At the PBE level, NbVP [Pnma] shows a total magnetic moment of 0.00 μB/formula unit.
At the r2SCAN level, Ca6Ir2Ge [I4/mcm, No. 140] shows a M_tot of 1.04 μB per formula unit.
At the r2SCAN level, TiNbC2 [R-3m] shows a total spin moment per formula unit of 0.00 μB.
According to r2SCAN, Mn2Fe5 [P-1, No. 2] has a total spin moment of 12.85 μB/formula unit.
At the N12 level, Mn2Ni9Sb [P4/mmm, No. 123] shows a magnetic moment per formula unit of 9.18 μB.
According to r2SCAN+rVV10, Zr6PbTe [Pm-3, No. 200] has a total magnetic moment of 0.00 μB/formula unit.
At the r2SCAN+rVV10 level, Cs2GaTiS4 [Fddd, No. 70] shows a net magnetic moment of 0.00 μB/formula unit.
At the r2SCAN+rVV10 level, NaUBr4 [C2/m, No. 12] shows a net moment of 3.0 μB/formula unit.
According to r2SCAN+rVV10, Ba3MgS3Cl2 [Pnma, No. 62] has a total magnetic moment per formula unit of 0.00 μB.
According to HSE06, Li2CdO2 [Fdd2, No. 43] has a total spin moment of 0.00 μB per formula unit.
At the PBEsol level, CsRbKCrF6 [F-43m, No. 216] (remark: another spin order may be lower) shows a total spin moment per formula unit of 3.0 μB.
According to r2SCAN+rVV10, La2BrCl5 [Pm, No. 6] has a net magnetic moment of 0.00 μB/formula unit.
According to PBEsol+SOC, CuCrO2 [Cmcm, No. 63] has a net moment of 0.00 μB/formula unit.
At the r2SCAN+rVV10 level, BiSbS3 [Pnma, No. 62] shows a total spin moment of 0.00 μB per formula unit.
At the r2SCAN level, NbNiGa [Cmcm, No. 63] shows a net moment per formula unit of 0.9 μB.
According to r2SCAN, Hf3TiC4 [P4/mmm, No. 123] has a magnetic moment of 0.00 μB/formula unit.